First-principles data

Cu10Mn2Fe3Sn5S20 in I222; r²SCAN; average Bader charge of Cu 0.55 e; average Bader charge of Mn 1.20 e; average Bader charge of Fe 1.05 e; average Bader charge of Sn 1.50 e; average Bader charge of S -0.93 e